Computed values

Within PET-MAD-S 1.6 (machine-learned potential), Ba2SrCaSb2 (P-4m2) is found to have a unit cell volume of 231.5 Å³, a number of formula units Z of 1 and a volume per atom of 38.58 Å³.
MnFe2Al2 (Cmmm) was studied in r2SCAN, where its unit cell volume (Z = 4) equals 261.8 Å³.